DFT results

[r2SCAN] intermetallic Pd₂ZnIn in P4/mmm: conventional cell volume (Z = 1) = 62.72 Å³
[PBEsol] CaPdTe (calcium palladium telluride) in F4̄3m: cell volume V (Z = 4) = 284.9 Å³
[PET-MAD-S 1.6 (machine-learned potential)] SrIrSi (strontium iridium silicide) in P4/nmm (remark: doubtful: it relaxed to a cell whose proportions differ from the given one's by over 8%): conventional cell volume = 137.3 Å³, number of formula units Z = 2
[PBEsol] CaCu₂Ge₂ (calcium copper germanide) in I4/mmm: unit cell volume (Z = 2) = 169.1 Å³
[r2SCAN] Eu₂Ir₂I (europium iridium iodide) in P6̄m2: unit cell volume = 141.2 Å³, number of atoms in the cell = 5, volume per atom = 28.23 Å³
[HISS] Mn₂OsSi (manganese osmium silicide) in F4̄3m (remark: not the ground state): volume of the unit cell (16 atoms) = 219.4 Å³
[LAK] CsRbPtI₆ (cesium rubidium platinum iodide) in F4̄3m: unit cell volume = 1529 Å³, number of atoms in the cell = 36, volume per atom = 42.49 Å³
[PBEsol] Mo3CrN4 in P-3m1: volume of the unit cell (8 atoms) = 74.96 Å³
[LDA] SnPb2Se3 in P-3m1: cell volume V (Z = 1) = 159.5 Å³
[r2SCAN] intermetallic Na₃Pd in Pnma: volume of the conventional unit cell = 410.6 Å³, number of atoms in the cell = 16
[PET-OMat-S (machine-learned potential)] Ti₆GeSi₂ in P6̄2m: unit cell volume (9 atoms) = 144.1 Å³
[r2SCAN+rVV10] NaBi₃S₄ (sodium bismuth sulfide) in Pm3̄m: volume of the unit cell = 194.0 Å³, number of atoms in the cell = 8
[r2SCAN+D3(BJ)] TiTaCSe₂ in P3m1: volume of the unit cell = 83.60 Å³, number of atoms in the cell = 5
[HSE06] Bi₃MoO₇ (bismuth molybdenum oxide) in C2: volume of the conventional unit cell (44 atoms) = 653.4 Å³, volume per atom = 14.85 Å³
[PBEsol] LiScTaS4 in P2/m: volume of the conventional unit cell = 128.8 Å³, number of atoms in the cell = 7, volume per atom = 18.40 Å³
[r2SCANh] Li₅CuSe₃ (lithium copper selenide) in P3m1: cell volume V (9 atoms) = 155.1 Å³
[r2SCAN] SrCa₂Lu₆O₁₂ (strontium calcium lutetium oxide) in P6̄: unit cell volume (Z = 1) = 283.7 Å³, volume per atom = 13.51 Å³
[PBE] ordered Sn₀.₅Si₀.₅O₂ in Cmmm: unit cell volume (12 atoms) = 123.9 Å³
[r2SCAN+rVV10] ZnBeTe₂ (zinc beryllium telluride) in P4/nmm: unit cell volume = 195.2 Å³, number of atoms in the cell = 8, volume per atom = 24.40 Å³
[PBE] Sr₂Si (strontium silicide) in P4/nmm: volume of the unit cell = 209.9 Å³, number of atoms in the cell = 6
[HSE06] Co2PdPtNi8 in C2/m (remark: doubtful): unit cell volume = 291.4 Å³, number of formula units Z = 2, volume per atom = 12.14 Å³
[r2SCAN] Mg₂B (magnesium boride) in R3̄m: cell volume V (hexagonal axes) = 284.5 Å³, number of formula units Z = 6, volume per atom = 15.81 Å³
[B3LYP] Ba₈Sr₇CaBi₈In₈O₄₈ in P1: cell volume V = 1204 Å³, number of formula units Z = 1
[PET-OMat-S (machine-learned potential)] intermetallic Ti₃Re₈Al in P3m1: unit-cell volume = 196.4 Å³, number of formula units Z = 1